DFT results

[DFT-PBEsol] HgPbCs2Cl6 (space group P4/mmm, No. 123), P4/mmm order with 33% unlike pairs: E − E(Fm-3m ordering) = 7.001 meV/atom